Simulation summary

rhombohedral AlSiTe (space group R-3m), free carriers (electrons)
functional: r2SCAN + SOC
remark: The undoped crystal's own electrons and holes change the coefficient by 10 μV/K or more up to 10¹⁸ per cm³ at 900 K, and the second set's often at heavier doping and lower temperature too. Those values hang on the gap, and on giving electrons and holes the same relaxation time. r2SCAN usually makes a gap too narrow. HSE06 gives these bands a gap of 1.44 eV
thermopower S with 1e+18 carriers/cm³ at 900 K: -714 μV/K
thermopower S with 1e+19 carriers/cm³ at 900 K: -543 μV/K
thermopower S with 1e+20 carriers/cm³ at 900 K: -346 μV/K
thermopower S with 1e+21 carriers/cm³ at 900 K: -160 μV/K

orthorhombic SnAg2TeSe2 (space group Cmc21), free carriers (electrons)
functional: HSE06 + SOC
thermopower S with 1e+18 carriers/cm³ at 900 K: -316 μV/K
thermopower S with 1e+19 carriers/cm³ at 900 K: -174 μV/K
thermopower S with 1e+20 carriers/cm³ at 900 K: -79 μV/K